{"compound": "orthorhombic La-Cu-Ga compound La₂Cu₂Ga", "space_group": "Immm", "method": "r2SCAN", "Cu–Ga nearest-neighbor distance [Å]": 2.59, "La–Cu nearest-neighbor distance [Å]": 3.12}
{"compound": "hexagonal lanthanum gold telluride (La₆AuTe₂)", "space_group": "P-62m", "method": "r²SCAN+rVV10", "La–Au nearest-neighbor distance [Å]": 3.06, "La–Te nearest-neighbor distance [Å]": 3.37}
{"compound": "cubic Li-Rh-Al compound LiRhAl₂", "space_group": "Fm-3m", "method": "r2SCAN", "Li–Al nearest-neighbor distance [Å]": 2.60, "Rh–Al nearest-neighbor distance [Å]": 2.60}
{"compound": "YBi3Se6", "space_group": "P21/m", "method": "r²SCAN+rVV10", "Bi–Se nearest-neighbor distance [Å]": 2.76, "Y–Se nearest-neighbor distance [Å]": 2.92}
{"compound": "hexagonal tantalum aluminum carbide (Ta₅Al₃C)", "space_group": "P6₃/mcm", "method": "r2SCAN", "Ta–C nearest-neighbor distance [Å]": 2.24, "smallest tantalum–tantalum separation d_min [Å]": 2.66, "Ta–Al nearest-neighbor distance [Å]": 2.70}
{"compound": "FeRh4AgGa2", "space_group": "P4/mmm", "method": "r2SCAN", "Fe–Rh nearest-neighbor distance [Å]": 2.58, "Rh–Ga nearest-neighbor distance [Å]": 2.58, "Rh–Ag nearest-neighbor distance [Å]": 2.68}
{"compound": "hexagonal strontium nickel phosphide (Sr₂Ni₁₂P₇)", "space_group": "P-6", "method": "r2SCAN", "Ni–P nearest-neighbor distance [Å]": 2.14, "Sr–P nearest-neighbor distance [Å]": 2.93}
{"compound": "orthorhombic Rb₂Al₂P₂S₉", "space_group": "Pmn2₁", "method": "r²SCAN+rVV10", "P–S nearest-neighbor distance [Å]": 1.96, "Al–S nearest-neighbor distance [Å]": 2.19, "Rb–S nearest-neighbor distance [Å]": 3.39}